DFT results

- rhombohedral Ag2MnTeO6 (R-3, no. 148): DFT (PBE) cell volume (hexagonal axes, Z = 3) 346.8 Å³
- tetragonal Zn2SeS (P-4m2, no. 115): Stillinger-Weber (force field) volume of the unit cell (4 atoms) 85.91 Å³
- orthorhombic intermetallic La2InGa3Al4 (Amm2, no. 38): DFT (PBEsol) volume of the unit cell 415.9 Å³, number of formula units Z 2
- In2MnPbTe4 (I-42m): PET-OMat-S (machine-learned potential) conventional cell volume 502.8 Å³, number of atoms in the cell 16
- rhombohedral In2Ga3Sb5 (indium gallium antimonide) (R3m, no. 160): DFT (r2SCAN) volume of the conventional unit cell (hexagonal axes, 30 atoms) 942.1 Å³
- cubic PtGaGe (platinum gallium germanide) (F-43m, no. 216): r2SCAN+SOC unit cell volume 211.4 Å³, number of atoms in the cell 12
- orthorhombic ZrSi2N4 (Imma, no. 74): DFT (PBEsol) conventional cell volume (Z = 4) 282.6 Å³
- fcc Cs: revPBE+D3 cell volume (4 atoms) 474.6 Å³
- tetragonal RbAgF4 (rubidium silver fluoride) (I4/mcm, no. 140): r2SCAN+rVV10 unit cell volume 420.2 Å³, number of atoms in the cell 24
- tetragonal Rb2Sc2Sb2O (I4/mmm, no. 139): r2SCAN+rVV10 cell volume 381.5 Å³, number of atoms in the cell 14
- rock-salt CaSe: SCAN+rVV10 unit cell volume 207.8 Å³, number of atoms in the cell 8, volume per atom 25.97 Å³
- trigonal GaB2N2P (P3m1, no. 156): MACE-MPA-0 (machine-learned potential) volume of the conventional unit cell (Z = 1) 58.97 Å³, volume per atom 9.829 Å³
- Zr2FeZn (P4/mmm): AM05 volume of the conventional unit cell 66.65 Å³, number of formula units Z 1
- tetragonal CaRhCoP2 (calcium rhodium cobalt phosphide) (I-4m2, no. 119): DFT (PBEsol) volume of the unit cell (10 atoms) 144.6 Å³
- monoclinic InGa2BN4 (Cm, no. 8): DFT (PBEsol) cell volume (16 atoms) 172.3 Å³, volume per atom 10.77 Å³
- orthorhombic Cu2ZnSnSe2S2 (Fmm2, no. 42): DFT (r2SCAN) volume of the unit cell (32 atoms) 684.5 Å³